First-principles data

We ran DFT (r2SCAN) on Na4O4Ti [P-1, No. 2] (temp. 300 K) and found that its phonon frequency below which 50% of the heat is carried is 64 cm-1 and its phonon frequency below which 90% of the heat is carried is 179 cm-1.
We ran r2SCAN+rVV10 on As2Cd [I4122, No. 98] (temp. 300 K) and found that its phonon frequency below which 50% of the heat is carried is 29 cm-1 and its phonon frequency below which 90% of the heat is carried is 94 cm-1.
We ran DFT (r2SCAN) on B2BaGeO6 [R-3, No. 148] (temp. 300 K) and found that its phonon frequency below which 50% of the heat is carried is 59 cm-1 and its phonon frequency below which 90% of the heat is carried is 224 cm-1.
We ran DFT (r2SCAN) on La2O5S2Zr2 [I4/mmm, No. 139] (temp. 600 K) and found that its phonon frequency below which 50% of the heat is carried is 62 cm-1 and its phonon frequency below which 90% of the heat is carried is 262 cm-1.
We ran DFT (r2SCAN) on ZnSc2GeO6 [R3] (at 600 K) and found that its phonon frequency below which 50% of the heat is carried is 69 cm-1 and its phonon frequency below which 90% of the heat is carried is 245 cm-1.
We ran DFT (r2SCAN) on B5Be6CsNa2O15 [C2, No. 5] (temp. 300 K) and found that its phonon frequency below which 50% of the heat is carried is 340 cm-1 and its phonon frequency below which 90% of the heat is carried is 597 cm-1.
We ran DFT (r2SCAN) on Ca2FP [Pmmn, No. 59] (temp. 300 K) and found that its phonon frequency below which 50% of the heat is carried is 99 cm-1 and its phonon frequency below which 90% of the heat is carried is 218 cm-1.
We ran DFT (r2SCAN) on Na5O6Os [C2/m, No. 12] (temp. 300 K) and found that its phonon frequency below which 50% of the heat is carried is 78 cm-1 and its phonon frequency below which 90% of the heat is carried is 435 cm-1.